Simulation summary

## GeHf<sub>2</sub> [I4/mcm, #140], -0.75% biaxial strain in the (001) plane
PBEsol results
ρ<sub>0λ</sub> along c: 10.03 10⁻¹⁶ Ω m²
E<sub>strain</sub>: 2.034 meV atom⁻¹
average of the two in-plane principal stresses (tension taken as positive): -2.339 GPa

## AgGa<sub>2</sub>Ti [P3m1, #156]
PBEsol results
ρ<sub>0λ</sub> along c: 17.76 10⁻¹⁶ Ω m²

## In [I4/mmm]
r²SCAN results
ρ<sub>0λ</sub> along c: 7.765 10⁻¹⁶ Ω m²

## GeNaZn [P4/nmm, #129], on the lattice of NaAlGe
r²SCAN results
ρ<sub>0λ</sub> along c: 34.03 10⁻¹⁶ Ω m²

## α-titanium [P6<sub>3</sub>/mmc, #194], at 12 GPa
r²SCAN results
ρ<sub>0λ</sub> along c: 9.503 10⁻¹⁶ Ω m²

## beta-SrSi2 [I41/amd]
PBEsol results
ρ<sub>0λ</sub> along c: 35.47 10⁻¹⁶ Ω m²

## C<sub>2</sub>MoTaW [R3m, #160]
r²SCAN results
ρ<sub>0λ</sub> along c: 14.40 10⁻¹⁶ Ω m²

## Ti2AgAl [P3m1]
r²SCAN results
ρ<sub>0λ</sub> along c: 161.3 10⁻¹⁶ Ω m²

## rutile rhodium dioxide
PBEsol results
ρ<sub>0λ</sub> along c: 11.81 10⁻¹⁶ Ω m²

## rocksalt zirconium carbide [Fm-3m, #225], +0.75% biaxial strain in the (001) plane
BLYP results
ρ<sub>0λ</sub> along c: 35.83 10⁻¹⁶ Ω m²
E<sub>strain</sub>: 2.070 meV atom⁻¹
average of the two in-plane principal stresses (tension taken as positive): 3.310 GPa

## AuCu3-type In<sub>3</sub>Y [Pm-3m, #221], -3% biaxial strain in the (001) plane
r²SCAN results
ρ<sub>0λ</sub> along c: 13.86 10⁻¹⁶ Ω m²
E<sub>strain</sub>: 19.47 meV atom⁻¹
average of the two in-plane principal stresses (tension taken as positive): -3.990 GPa

## hcp rhenium, at 7.5 GPa
optB88-vdW results
ρ<sub>0λ</sub> along c: 4.438 10⁻¹⁶ Ω m²